Calculated properties

formula	symmetry	case	functional	remark	magnetic moment [μ_B/atom]
Dy$_{2}$Pd$_{2}$In	P4/mbm	-	r2SCAN	4f moments left out	0.00
Cr5Te2Se6	C2/m	-	r2SCAN	-	1.09
FeNi$_{9}$Li$_{2}$	P4/mmm	constrained to the FeNi$_{9}$Cu$_{2}$ lattice	PBEsol	-	0.61
Ba$_{2}$IrCuO$_{6}$	I4/m	under biaxial strain of +3% in the (100) plane, other dimensions fixed	PBEsol	doubtful	0.31
FeSiP$_{3}$O$_{11}$	R$\bar{3}$c	-	r2SCAN+U	-	0.00
Rb$_{2}$VSe$_{3}$	C2/m	-	r2SCAN+rVV10	-	0.00
FeCoAl$_{2}$	Fm$\bar{3}$m	(110) slab, film thickness 4.0 Å	HISS	-	1.01
Fe$_{3}$Co$_{3}$Ni	I4mm	(110) slab, film thickness 6.9 Å	r2SCAN	-	2.16
BaSb$_{2}$Te$_{4}$	I$\bar{4}$2d	-	HSEsol	-	0.00
Sc8NiZn2	C2/m	-	r2SCAN	-	0.00
L12 ScPt3	Pm-3m	-	B3LYP	-	0.07
Na$_{2}$Ni$_{2}$RuO$_{6}$	C2/m	-	r2SCAN+U	-	0.00
TaTiCo$_{6}$	Pmm2	-	PBEsol	-	0.56
Nb$_{4}$C$_{3}$Cl$_{2}$	P$\bar{3}$m1	-	r2SCAN+rVV10	-	0.00
alpha-Hg$_{3}$S$_{2}$Cl$_{2}$	-	-	r2SCAN+rVV10	-	0.00
Ba$_{8}$AgGe$_{2}$	C2/m	-	r2SCAN	-	0.14